Computed values

Pd4CuIn (C2/m) | r2SCAN | number of 4d electrons per palladium atom in filled states 9.4 | palladium 4d band centre (filled states only, Fermi level at zero) -2.59 eV | number of 3d electrons per copper atom in filled states 9.8 | copper 3d band centre (filled states only, Fermi level at zero) -2.29 eV | number of 5s electrons per indium atom in filled states 1.1 | indium 5s band centre (filled states only, Fermi level at zero) -6.52 eV
amorphous La2Si2O7, interstitial O, mean over sites | HSE06 (remark: this method missed its lab check; a learned potential made the glass; only 2 of 6 sites gave a value) | Et − EV, vertical transition 0 → +1 -0.21 eV | vertical defect level below Ec, charge state 0 to +1 6.24 eV
BiOS (I4/mmm) | HSE06 + spin-orbit coupling | thermoelectric power of the undoped crystal at 600 K -118 μV K⁻¹ | thermoelectric power of the undoped crystal at 900 K -86 μV K⁻¹
CdBe4Te5 (I-4m2) | r²SCAN+rVV10 | Cd-projected ⟨ωph⟩ 105 1/cm | Be-projected ⟨ωph⟩ 425 1/cm | Te-projected ⟨ωph⟩ 117 1/cm
Rb2Hg3Sn2S8 (P21/c) | r²SCAN+rVV10 | shear modulus of elasticity 9.0 GPa | modulus of elasticity 23.5 GPa | Poisson's coefficient ν 0.30 | volumetric mass density 4.78 g/cm^3 | hydrostatic bulk modulus 19.4 GPa | universal anisotropy 0.49 [lab value: Rb2Hg3Sn2S8 (monoclinic): density 4.77 g/cm³ (calculated from X-ray cell)]
ordered Cd0.8Zn0.2S (R3m) | HSE06 with spin-orbit coupling where it matters, averaged at 300 K, over all directions | direction-averaged hole mass from HSE06 1.12 m_0
BaCa2Au2 (Cmc21) | r2SCAN | elastic stiffness C44 11.3 GPa | elastic stiffness C55 11.6 GPa | elastic stiffness C66 16.9 GPa
KAcCl4 (P4/mmm), neutral H interstitial (H_i), cell size N_atoms = 24 | HSE06 | calculated largest gap near EF 4.924 eV | calculated energy separation between the highest filled and lowest empty states 4.924 eV | net μ_spin per cell 1 Bohr magnetons
In2AuAg (Fm-3m) | HSEsol (remark: doubtful) | average band velocity magnitude at EF 13.67 10⁵ m/s
TiRh2Cu (P4/mmm) | r²SCAN+rVV10 | K0 228 GPa
Fd-3m ZrMo2(100) on Fd-3m HfMo2(100), fit 2 | r²SCAN+rVV10 | separation work 6.64 J/m^2 | minimum atom–atom distance between film and substrate 2.66 Å | work function of ZrMo2 minus that of HfMo2 0.0211 eV
Na4Co7(PO4)6 (Cm) | r²SCAN+U shifted to the HSE06 gap | refractive index extrapolated to infinite wavelength 1.68 | electronic dielectric constant 2.83 | n(589 nm) 1.70 | optical anisotropy Δn in the long-wavelength limit 0.031 | optical anisotropy Δn (589 nm) 0.032 | Abbe number (νd) 53
Pb2ZnI6 (P-31m), in the Pb2CdI6 lattice | rev-vdW-DF2 | lowest zone-center optical phonon frequency (negative if imaginary) 15.14 1/cm
K2P3 (Fddd) | r²SCAN+rVV10 shifted to the HSE06 gap | refractive index extrapolated to infinite wavelength 2.50 | electronic dielectric constant 6.24 | n(589 nm) 3.16 | optical anisotropy Δn in the long-wavelength limit 0.727 | optical anisotropy Δn (589 nm) 1.625 | direct absorption onset at α = 1 μm⁻¹ 1.92 eV
La2Pd2Te (P4/mbm) | r²SCAN+rVV10 | elastic stiffness C11 107 GPa | elastic stiffness C12 68.6 GPa | elastic stiffness C13 57.8 GPa | elastic stiffness C33 139 GPa | elastic stiffness C44 22.5 GPa | elastic stiffness C66 26.7 GPa
Zn3Al2S6 (R3) | r2SCAN | shear modulus of elasticity 30.3 GPa | modulus of elasticity 76.4 GPa | Poisson's coefficient ν 0.26 | volumetric mass density 3.22 g/cm^3 | hydrostatic bulk modulus 53.4 GPa | universal anisotropy 0.18